Compound, Symmetry, Theory, Theoretical gap slope with log volume [eV], Theoretical least direct gap slope with log volume [eV]
Bi2OF4, No. 15, r2SCAN, -1.17, -0.87